Compound & Space group & Method & Result \\
\hline
NbW$_{3}$Mo$_{2}$ & Imma, No. 74 & DFT (r2SCAN) & unit-cell volume 386.6 Å³; number of atoms in the cell 24 \\
TiMnGa & I4mm, No. 107 & DFT (r2SCAN) & unit-cell volume (Z = 2) 81.21 Å³; volume per atom 13.53 Å³ \\